First-principles data

[r2SCAN+rVV10] BiNpBr6 (C2/m): field gradient Vzz (Bi) = 10.5 ×10²¹ V/m², field gradient's asymmetry (Bi) = 0.06, quadrupole coupling size (Bi) = 107 MHz, highest NQR line (Bi) = 17.8 MHz
[r2SCAN] Na6CdGe2 (C2/m): field gradient Vzz (Cd) = -24.2 ×10²¹ V/m², field gradient's asymmetry (Cd) = 0.09, field gradient Vzz (Ge) = -4.09 ×10²¹ V/m², field gradient's asymmetry (Ge) = 0.11, quadrupole coupling size (Ge) = 19.4 MHz, highest NQR line (Ge) = 3.22 MHz
[r2SCAN+rVV10] Tl2SeI2Br4 (I4/m): field gradient Vzz (Tl) = 0.78 ×10²¹ V/m², field gradient's asymmetry (Tl) = 0.00, field gradient Vzz (Se) = -9.59 ×10²¹ V/m², field gradient's asymmetry (Se) = 0.00, field gradient Vzz (I) = 63.9 ×10²¹ V/m², field gradient's asymmetry (I) = 0.00
[r2SCAN] TaPd5Al2 (I4/mmm): field gradient Vzz (Al) = -0.64 ×10²¹ V/m², field gradient's asymmetry (Al) = 0.00, quadrupole coupling size (Al) = 2.29 MHz, highest NQR line (Al) = 0.686 MHz
[r2SCAN+rVV10] Rb2ZnCl4 (rubidium zinc chloride) (Pnma): field gradient Vzz (Zn) = 0.92 ×10²¹ V/m², field gradient's asymmetry (Zn) = 0.79, quadrupole coupling size (Zn) = 2.71 MHz, highest NQR line (Zn) = 0.742 MHz
[r2SCAN] Y2O2Se (yttrium oxyselenide) (P63/mmc): field gradient Vzz (Y) = -0.25 ×10²¹ V/m², field gradient's asymmetry (Y) = 0.00, field gradient Vzz (O) = -1.78 ×10²¹ V/m², field gradient's asymmetry (O) = 0.00, quadrupole coupling size (O) = 1.10 MHz, highest NQR line (O) = 0.330 MHz
[r2SCAN] Sr2MgAg3Zn4 (P-4m2): field gradient Vzz (Sr) = 2.22 ×10²¹ V/m², field gradient's asymmetry (Sr) = 0.45, quadrupole coupling size (Sr) = 16.4 MHz, highest NQR line (Sr) = 2.68 MHz, field gradient Vzz (Mg) = -0.60 ×10²¹ V/m², field gradient's asymmetry (Mg) = 0.00
[r2SCAN+rVV10] Mn2CrTiTe6 (R3): field gradient Vzz (Cr) = 0.35 ×10²¹ V/m², field gradient's asymmetry (Cr) = 0.00, quadrupole coupling size (Cr) = 1.28 MHz, highest NQR line (Cr) = 0.640 MHz, field gradient Vzz (Ti) = 1.62 ×10²¹ V/m², field gradient's asymmetry (Ti) = 0.00
[r2SCAN] MnRhIr6 (P4/mmm): field gradient Vzz (Mn) = -0.52 ×10²¹ V/m², field gradient's asymmetry (Mn) = 0.00, quadrupole coupling size (Mn) = 4.12 MHz, highest NQR line (Mn) = 1.24 MHz, field gradient Vzz (Rh) = 0.55 ×10²¹ V/m², field gradient's asymmetry (Rh) = 0.00
[r2SCAN+rVV10] RbYTe2 (P63/mmc): field gradient Vzz (Rb) = -4.02 ×10²¹ V/m², field gradient's asymmetry (Rb) = 0.00, quadrupole coupling size (Rb) = 13.0 MHz, highest NQR line (Rb) = 6.49 MHz, field gradient Vzz (Y) = 0.16 ×10²¹ V/m², field gradient's asymmetry (Y) = 0.00
[r2SCAN] BaYMg4 (F-43m): field gradient Vzz (Ba) = 0.00 ×10²¹ V/m², field gradient Vzz (Y) = 0.00 ×10²¹ V/m², field gradient Vzz (Mg) = 0.36 ×10²¹ V/m², field gradient's asymmetry (Mg) = 0.00, quadrupole coupling size (Mg) = 1.75 MHz, highest NQR line (Mg) = 0.524 MHz
[r2SCAN] SrSnSiS4 (P21/m): field gradient Vzz (Si) = 1.73 ×10²¹ V/m², field gradient's asymmetry (Si) = 0.91
[r2SCAN] Ca2Ni3PdSn4 (P-4m2): field gradient Vzz (Ca) = 0.53 ×10²¹ V/m², field gradient's asymmetry (Ca) = 0.08, quadrupole coupling size (Ca) = 0.520 MHz, highest NQR line (Ca) = 0.111 MHz, field gradient Vzz (Pd) = 3.72 ×10²¹ V/m², field gradient's asymmetry (Pd) = 0.00
[r2SCAN] ScTiAs (I4/mmm): field gradient Vzz (Sc) = -2.35 ×10²¹ V/m², field gradient's asymmetry (Sc) = 0.01, quadrupole coupling size (Sc) = 12.5 MHz, highest NQR line (Sc) = 2.67 MHz, field gradient Vzz (Ti) = -2.12 ×10²¹ V/m², field gradient's asymmetry (Ti) = 0.40
[r2SCAN] TaCoB2 (Pnma): field gradient Vzz (Ta) = 7.09 ×10²¹ V/m², field gradient's asymmetry (Ta) = 0.43, quadrupole coupling size (Ta) = 544 MHz, highest NQR line (Ta) = 114 MHz, field gradient Vzz (Co) = -2.28 ×10²¹ V/m², field gradient's asymmetry (Co) = 0.46
[r2SCAN+rVV10] CaMg2Bi2 (P-3m1): field gradient Vzz (Ca) = -0.021 ×10²¹ V/m², field gradient's asymmetry (Ca) = 0.00, quadrupole coupling size (Ca) = 0.020 MHz, highest NQR line (Ca) = 0.004 MHz, field gradient Vzz (Mg) = -0.043 ×10²¹ V/m², field gradient's asymmetry (Mg) = 0.00